First-principles data

Li4AlTcO6 in No. 5 by DFT (r2SCAN) => NN Al–O separation 1.90 angstrom, NN Tc–O separation 1.91 angstrom, NN Li–O separation 2.03 angstrom
NaPF6 in No. 225, valence-band holes by r²SCAN + SOC (remark: The holes are so heavy that they may hop rather than move in bands, which the calculation assumes) => peak relaxation-time-normalized power factor at room temperature 19 ×10¹⁰ W/(m K² s), peak relaxation-time-normalized power factor at 600 K 17 ×10¹⁰ W/(m K² s), peak relaxation-time-normalized power factor at 900 K 14 ×10¹⁰ W/(m K² s)
tetragonal BiOBr, conduction-band electrons by HSE06 + SOC => absolute Seebeck coefficient S(T = 300 K) at doping level N = 1e+18 cm⁻³ -418 μV K⁻¹, absolute Seebeck coefficient S(T = 300 K) at doping level N = 1e+19 cm⁻³ -225 μV K⁻¹, absolute Seebeck coefficient S(T = 300 K) at doping level N = 1e+20 cm⁻³ -81 μV K⁻¹, absolute Seebeck coefficient S(T = 300 K) at doping level N = 1e+21 cm⁻³ -17 μV K⁻¹
Eu2O2(SO4) in No. 15 by DFT (r2SCAN) => heat of formation -2.6 eV/atom
Ca4AgBi in C2/c by DFT (r2SCAN) => net spin magnetisation including spin-orbit coupling 0.45 μB per formula unit
AlAs0.3125Sb0.6875/In0.0625Al0.9375As heterostructure, pseudomorphic on In0.55Ga0.45As(001) by HSE06 + SOC => conduction-band edge of In0.0625Al0.9375As above that of AlAs0.3125Sb0.6875 -0.252 eV, valence-band edge of AlAs0.3125Sb0.6875 above that of In0.0625Al0.9375As 0.571 eV, computed E_g(AlAs0.3125Sb0.6875) 1.33 eV, computed E_g(In0.0625Al0.9375As) 1.65 eV
HfCrSb4 in No. 8 by DFT (r2SCAN) (remark: metallic, and in good metals electrons carry most of the heat) => B/G ratio 1.91, longitudinal wave velocity 3.57 km s⁻¹, speed of sound (transverse waves) 1.98 km s⁻¹, Debye velocity 2.21 km s⁻¹, Debye temp. 228 K, minimum phonon thermal conductivity 0.50 W/(m K)
Tb2Co3Ge5 in Ibam by DFT (r2SCAN) => incompressibility 124 GPa
SrHg(110) contact to SrF2(110), fit 2 by r²SCAN+rVV10 with HSE06 band edges (remark: this method failed a lab check: a barrier's change between two metals on one substrate) => Φ_Bn 1.16 eV, Φ_Bp 7.91 eV
MnNBr3 in No. 12 by r²SCAN+U+rVV10 => E above hull 77 meV atom⁻¹, crystallographic density D_x 3.20 g/cm3
2H-WSe2, defect pair of a Mo substitutional on W and a N substitutional on Se by hybrid DFT (HSE06) (remark: shallow levels aren't counted) => most positive stable net charge 0 e, lowest charge at which the defect is stable -1 e
ZrWSn2Se4S4 in No. 2 by BEEF-vdW => heat of formation -0.6 eV/atom
Pb(OH)Br in Pnma by DFT (r2SCAN) => VB1–VB2 splitting 0.06 eV
CuNiO3 in No. 148, double counting: following, bands: r2scan, kelvin: 600 by r²SCAN+DMFT at 600 K => magnetic-ion contribution to the states at the poorer edge of the DMFT gap (0 if there is no gap or a wide band sets it) 26 %
Rb4CdV5O15Cl in No. 75 by DFT (r2SCAN) => B/G ratio 1.98, longitudinal wave velocity 4.32 km s⁻¹, speed of sound (transverse waves) 2.37 km s⁻¹, Debye velocity 2.65 km s⁻¹, Debye temp. 301 K, minimum phonon thermal conductivity 0.74 W/(m K)
huntite-type YSc3(BO3)4 (10-11) surface, terminated by 2 O over Sc, from the bulk band edges by DFT (r2SCAN) => surface electron affinity 2.1 eV
WMo3B4 in Imm2 by DFT (r2SCAN) => absorptive part of the interband relative permittivity at 0.5 eV 82, absorptive part of the interband relative permittivity at 0.75 eV 63, absorptive part of the interband relative permittivity at 1 eV 53, absorptive part of the interband relative permittivity at 1.25 eV 42, absorptive part of the interband relative permittivity at 1.5 eV 33, absorptive part of the interband relative permittivity at 2 eV 29
Ac2InCrS6 in P21/c by DFT (r2SCAN) => average volume of indium atoms by Bader partitioning 14.7 Å³, average volume of chromium atoms by Bader partitioning 10.0 Å³, average volume of actinium atoms by Bader partitioning 23.7 Å³, average volume of sulfur atoms by Bader partitioning 26.5 Å³
C8H16Cl2N2OPtS in No. 2 by hybrid DFT (HSE06) => computed minimum vertical gap between the valence and conduction bands 4.22 eV, computed fundamental gap including spin–orbit effects 4.15 eV, computed direct band gap with SOC 4.18 eV
Cu3TaSe3S in No. 160 by DFT (r2SCAN) => S c-axis RMS displacement at 298 K 0.091 angstrom, √⟨u_⊥c²⟩ of S at 298 K 0.105 angstrom
C7H12Cl3NO4S in No. 2 by r²SCAN+rVV10 => N-site V_zz 2.76 ×10²¹ V/m², EFG asymmetry (N) 0.29, magnitude of C_Q(N) 1.36 MHz, position of the highest-frequency peak in the nitrogen NQR spectrum 1.12 MHz, S-site V_zz -26.7 ×10²¹ V/m², EFG asymmetry (S) 0.62
In2S3 in No. 167, valence-band holes by HSE06 + SOC => absolute Seebeck coefficient S(T = 900 K) at doping level N = 1e+18 cm⁻³ 792 μV K⁻¹, absolute Seebeck coefficient S(T = 900 K) at doping level N = 1e+19 cm⁻³ 596 μV K⁻¹, absolute Seebeck coefficient S(T = 900 K) at doping level N = 1e+20 cm⁻³ 399 μV K⁻¹, absolute Seebeck coefficient S(T = 900 K) at doping level N = 1e+21 cm⁻³ 213 μV K⁻¹
V3N2 in No. 167 by r²SCAN+DMFT at 600 K, paramagnetic => mass renormalisation factor within DMFT 1.28, electronic specific heat coefficient γ per formula unit from dynamical mean-field theory 9.8 mJ/(mol K²), instantaneous local moment (DFT+DMFT) 1.755 μB, DMFT gap in the paramagnetic phase 0.0 eV
K2Dy4Cu4Se9 in No. 12 by DFT (r2SCAN) => average volume per atom 24 Å^3/atom